Simulation summary

formula & symmetry & theory & result \\
\hline
ZnSn & P63/mmc & r²SCAN & energy above hull (E_hull) 110 meV atom⁻¹; E_coh per atom 2.26 eV/atom; electronic density of states at the Fermi level N(EF) 0.37 per eV per atom; band value of the electronic specific heat coefficient 1.76 mJ/(mol K²); crystallographic density Dx 7.02 g/cm^3; spin-orbit-corrected formation energy per atom 0.112 eV/atom \\
La2Pd2Si & Immm & r²SCAN & energy above hull (E_hull) 62 meV atom⁻¹; E_coh per atom 5.02 eV/atom; electronic density of states at the Fermi level N(EF) 0.30 per eV per atom; band value of the electronic specific heat coefficient 3.50 mJ/(mol K²); crystallographic density Dx 7.73 g/cm^3 \\
YPd2Sn2 & P4/nmm & r²SCAN & energy above hull (E_hull) 60 meV atom⁻¹; E_coh per atom 4.50 eV/atom; electronic density of states at the Fermi level N(EF) 0.49 per eV per atom; band value of the electronic specific heat coefficient 5.80 mJ/(mol K²); crystallographic density Dx 8.30 g/cm^3; spin-orbit-corrected formation energy per atom -0.731 eV/atom \\
Pd14ZnAs & Amm2 & r²SCAN & energy above hull (E_hull) 63 meV atom⁻¹; E_coh per atom 3.99 eV/atom; electronic density of states at the Fermi level N(EF) 1.03 per eV per atom; band value of the electronic specific heat coefficient 39.0 mJ/(mol K²); crystallographic density Dx 11.35 g/cm^3 \\
Ta2ReBe2 & P4/mbm & r²SCAN & energy above hull (E_hull) 0.0 meV atom⁻¹; E_coh per atom 6.66 eV/atom; electronic density of states at the Fermi level N(EF) 0.29 per eV per atom; band value of the electronic specific heat coefficient 3.40 mJ/(mol K²); crystallographic density Dx 14.44 g/cm^3; spin-orbit-corrected formation energy per atom -0.459 eV/atom \\
Zr5MoZn4 & P4/mmm & r²SCAN & energy above hull (E_hull) 10 meV atom⁻¹; E_coh per atom 4.27 eV/atom; electronic density of states at the Fermi level N(EF) 0.54 per eV per atom; band value of the electronic specific heat coefficient 12.8 mJ/(mol K²); crystallographic density Dx 7.29 g/cm^3 \\
Pr2Co6Al19 & C2/m & r²SCAN & energy above hull (E_hull) 0.0 meV atom⁻¹; electronic density of states at the Fermi level N(EF) 0.26 per eV per atom; band value of the electronic specific heat coefficient 16.2 mJ/(mol K²); crystallographic density Dx 4.56 g/cm^3 \\
ScMg4Pt15 & P4/mmm & r²SCAN & energy above hull (E_hull) 2 meV atom⁻¹; E_coh per atom 5.53 eV/atom; electronic density of states at the Fermi level N(EF) 0.87 per eV per atom; band value of the electronic specific heat coefficient 41.0 mJ/(mol K²); crystallographic density Dx 16.69 g/cm^3; spin-orbit-corrected formation energy per atom -0.694 eV/atom \\